Computed values

ScZrAlB2 in P3m1 by r2SCAN meta-GGA -> volume of the conventional unit cell 72.05 Å³, number of formula units Z 1
ZnCdMg2S4 in I-42m by HSE06 hybrid DFT -> volume of the conventional unit cell 361.8 Å³, number of formula units Z 2
Sn2InCuO6 in R3 by MACE-MPA-0 (machine-learned potential) -> volume of the conventional unit cell (hexagonal axes) 383.8 Å³, number of formula units Z 3
Au4Al in C2/m by DFT (PBEsol) -> volume of the conventional unit cell 165.6 Å³, number of formula units Z 2, volume per atom 16.56 Å³